First-principles data

Mg3W2Mo3N10 [R3m] / r2SCAN meta-GGA / G 212 GPa / Young's modulus 512 GPa